First-principles data

formula; space group; system; theory; remark; result
tetragonal NbPt; P4/mmm; cell parameters taken from NbRh; HISS; -; lowest q = 0 optical phonon frequency ν_opt (minus sign if imaginary) 174.8 cm⁻¹
trigonal GaO₃Si; P3̄1m; -; MACE-MPA-0+D3(BJ) (machine-learned potential); -; lowest q = 0 optical phonon frequency ν_opt (minus sign if imaginary) 175.6 cm⁻¹
trigonal Cd₃S₂Se₄Zn₃; P3m1; uniaxially strained by +1.6% along [11̄00], zero transverse strain; HSE06; -; lowest q = 0 optical phonon frequency ν_opt (minus sign if imaginary) 26.32 cm⁻¹
orthorhombic Al₂BGaP₄; Amm2; -; PBEsol; -; "lowest q = 0 optical phonon frequency ν_opt (minus sign if imaginary) 77.87 cm⁻¹; average κL at 300 K 31.19 W/(m·K); directionally averaged lattice thermal conductivity at 300 K without isotope scattering 32.06 W/(m·K)"
tetragonal CuPt₂Sc; I4/mmm; -; PBEsol; -; lowest q = 0 optical phonon frequency ν_opt (minus sign if imaginary) 110.3 cm⁻¹
ZrTiSe3Te; P3m1; -; r²SCAN+rVV10; -; lowest q = 0 optical phonon frequency ν_opt (minus sign if imaginary) 25.02 cm⁻¹
trigonal HfLu₂N₃; P3̄m1; -; PBEsol; -; lowest q = 0 optical phonon frequency ν_opt (minus sign if imaginary) 102.2 cm⁻¹
Ag2CuSiTe4; I-42m; +3% uniaxial strain along [001]; PBEsol; -; lowest q = 0 optical phonon frequency ν_opt (minus sign if imaginary) 47.33 cm⁻¹
orthorhombic CGePb₂; Fmm2; -; SevenNet-0 (machine-learned potential); -; lowest q = 0 optical phonon frequency ν_opt (minus sign if imaginary) 34.81 cm⁻¹
T′-CuLa₂O₄; I4/mmm; biaxial ε∥ = +3%, (110) plane; HISS; -; lowest q = 0 optical phonon frequency ν_opt (minus sign if imaginary) 104.3 cm⁻¹
orthorhombic O₄PtRu; Cmmm; -; HSE06; doubtful: the run may have ended in a false, metastable or unconverged electronic or spin state; lowest q = 0 optical phonon frequency ν_opt (minus sign if imaginary) -1308 cm⁻¹
orthorhombic Br₂Cl₂GeIn₂; Immm; -; r²SCAN+rVV10; -; lowest q = 0 optical phonon frequency ν_opt (minus sign if imaginary) -111.0 cm⁻¹
trigonal Al₆P₅Sb; P3m1; -; r²SCAN; -; "lowest q = 0 optical phonon frequency ν_opt (minus sign if imaginary) 47.43 cm⁻¹; average κL at 300 K 38.42 W/(m·K); κL (⊥ c, 300 K) 51.52 W/(m·K); directionally averaged lattice thermal conductivity at 300 K without isotope scattering 38.64 W/(m·K)"
CsZnBiBr6; P312; -; r²SCAN; -; "lowest q = 0 optical phonon frequency ν_opt (minus sign if imaginary) 25.85 cm⁻¹; average high-frequency dielectric constant 3.298; directionally averaged long-wavelength refractive index 1.816; refractive index difference ne − no -0.235"
cubic Cl₆Cs₂KLa; Fm3̄m; -; PBEsol; -; "lowest q = 0 optical phonon frequency ν_opt (minus sign if imaginary) -52.50 cm⁻¹; average high-frequency dielectric constant 2.603; directionally averaged long-wavelength refractive index 1.613; refractive index difference ne − no 0.000"
LuTe; P-6m2; on the lattice of ZrTe; PBEsol; -; lowest q = 0 optical phonon frequency ν_opt (minus sign if imaginary) 168.4 cm⁻¹